Computed values

r2SCAN+rVV10 predicts that Ga2AlAsTe3 [Cm] has a volume of the conventional unit cell (Z = 2) of 398.3 Å³ and a volume per atom of 28.45 Å³.
r2SCAN+rVV10 predicts that Cs3SbSe3 [P213, cubic] has a volume of the conventional unit cell of 1172 Å³, a number of formula units Z of 4 and a volume per atom of 41.85 Å³.
PET-OMat-S (machine-learned potential) predicts that SnSi5 [P31m, trigonal] has a volume of the conventional unit cell of 271.5 Å³ and a number of formula units Z of 2.
r²SCAN gives NaMn4HTe4 [I-4, tetragonal] a volume of the conventional unit cell (20 atoms) of 462.4 Å³.
LDA gives ScInAlN3 [P3m1, trigonal] a volume of the conventional unit cell of 63.06 Å³ and a number of atoms in the cell of 6.
MACE-MPA-0 (machine-learned potential) predicts that rutile MnF2 [P42/mnm] (remark: not the ground state) has a volume of the conventional unit cell (6 atoms) of 83.64 Å³.
r²SCAN gives Ge2Sb2S2Te3 [Cm, monoclinic] a volume of the conventional unit cell (18 atoms) of 542.2 Å³ and a volume per atom of 30.12 Å³.
r2SCAN+rVV10 gives AgHg5O6 [P-1, triclinic] a volume of the conventional unit cell (12 atoms) of 184.3 Å³ and a volume per atom of 15.36 Å³.
PET-OMat-S (machine-learned potential) predicts that Ir6LiAl5 [Cmmm, orthorhombic] has a volume of the conventional unit cell of 322.4 Å³, a number of formula units Z of 2 and a volume per atom of 13.44 Å³.
r2SCAN+rVV10 predicts that AlGeBi [Pm, monoclinic] has a volume of the conventional unit cell of 1964 Å³, a number of atoms in the cell of 78 and a volume per atom of 25.18 Å³.
r2SCAN+U predicts that LiMn3O6 [P2/m, monoclinic] has a volume of the conventional unit cell of 209.6 Å³ and a number of formula units Z of 2.
r²SCAN predicts that NbMoN [P4/mmm, tetragonal] has a volume of the conventional unit cell (9 atoms) of 112.5 Å³.